Calculated properties

crystal; symmetry; theory; result
CaLaMg2; P4/mmm, No. 123; r²SCAN; "average QTAIM atomic volume of Ca 18.3 Å^3; average QTAIM atomic volume of La 33.7 Å^3; average QTAIM atomic volume of Mg 37.3 Å^3"
Nb2Pt; P4/nmm, No. 129; r²SCAN; softest optical mode frequency at q = 0 (negative if unstable) 71.65 cm-1